DFT results

r2SCAN and HSE06 gives monoclinic Ba2 Cu2 S5 U1 in C2/m, no. 12 an intensity of the strongest IR band of 1042 km/mol, a total intensity of the IR-active modes of 2989 km/mol and a highest polar longitudinal optical phonon frequency of 342 cm-1.